First-principles data

Calculations on Heusler Co2ZnGe (double counting: fixed, bands: pbesol, kelvin: 600) with PBEsol+DMFT at 600 K with a fixed double counting, paramagnetic yield a DMFT bandgap Eg in the PM phase of 0.0 eV, a ratio of the DMFT effective mass to the band mass of 1.54, an electronic specific heat coefficient γ per formula unit from dynamical mean-field theory of 9.9 mJ/(mol K²), a largest long-lived local moment of the paramagnet along a single axis from dynamical mean-field theory of 0.23 Bohr magnetons and a largest equal-time local moment along one axis in DMFT of 1.35 Bohr magnetons. With r²SCAN+rVV10, we obtain for RbYbBr3 [Pnma] a G-modulus of 10.8 GPa, an E of 28.0 GPa, a ν of 0.30, a mass density of 4.87 g/cc, a K of 22.7 GPa and a universal anisotropy index (5G_V/GR + KV/KR − 6) of 0.80.